{"compound": "tetragonal Cd₂SnSiP₄", "space_group": "I4̄", "system": "As incorporated on the Si sublattice", "method": "r2SCAN with HSE06 band edges", "unpaired electrons (charge +1)": 0.00, "unpaired electrons (charge 0)": 1, "unpaired electrons (charge -1)": 0.00}
{"compound": "tetragonal In₂TeSe₄", "space_group": "I4/m", "system": "(100) facet, top layer Se, then Se and In₂Te", "method": "r2SCAN+rVV10", "surface energy [J/m2]": 0.37}
{"compound": "UCoAl", "space_group": "P-62m", "system": "(10-10) surface, 5.6 Å film", "method": "SevenNet-l3i5 (machine-learned potential)", "surface energy [J/m2]": 1.70}
{"compound": "Ga₀.₃Ge₀.₃W₀.₂Zn₀.₂O₁.₈₅ glass", "method": "r2SCAN+rVV10", "remark": "a learned potential made the glass", "density [g/cm³]": 5.12}